crystal  symmetry  case  theory  remark  result
Rb2CuBr2Cl2  Cmce  -  r²SCAN+rVV10  -  hole mass along the b-axis 0.85 m₀; hole effective mass along the c axis 0.86 m₀
LiCdBi  F-43m  -  r²SCAN+rVV10  -  G-modulus 20 GPa; E 52 GPa
C3H5NO  P2_1/c  -  r²SCAN+rVV10  -  E_hull 173 meV atom⁻¹; cohesive energy Ec 4.54 eV atom⁻¹; ρ_calc 1.27 g/cm^3
Ga3AlPAs3  P3m1  -  optB88-vdW  -  V/N 23.2 Å³ per atom
NaErS2  R-3m  -  r2SCAN  -  Fröhlich coupling constant α for electrons 1.87; polaron binding energy E_pol (electron) 73 meV; conduction-band polaron mass 0.80 m₀; hole Fröhlich coupling constant 2.24; h⁺ polaron binding energy 87 meV; hole polaron effective mass 1.5 m₀
PoSbBr  P3m1  sheet, 3 layers  LDA  -  energy of cleavage 0.59 J m-2
1T-niobium disulphide  -  -  r²SCAN+rVV10  -  percentage lattice strain Δa/a at 1% volume dilatation 0.14; percentage change in lattice constant c for a volume change of 1% 0.72
Cu2BeGeTe4  I-4  holes  r²SCAN + spin-orbit coupling  The undoped crystal's own electrons and holes change the coefficient by 10 μV/K or more up to 10¹⁹ per cm³ at 300 K, up to 10²⁰ at 600 K and up to 10²⁰ at 900 K, and the second set's often at heavier doping and lower temperature too. Those values, of which some even have their sign reversed, hang on the gap, and on giving electrons and holes the same relaxation time. r2SCAN usually makes a gap too narrow. HSE06 gives these bands a gap of 0.52 eV  Seebeck coefficient at 300 K and a carrier concentration of 1e+18 cm⁻³ -7 μV K⁻¹; Seebeck coefficient at 300 K and a carrier concentration of 1e+19 cm⁻³ 157 μV K⁻¹; Seebeck coefficient at 300 K and a carrier concentration of 1e+20 cm⁻³ 85 μV K⁻¹; Seebeck coefficient at 300 K and a carrier concentration of 1e+21 cm⁻³ 33 μV K⁻¹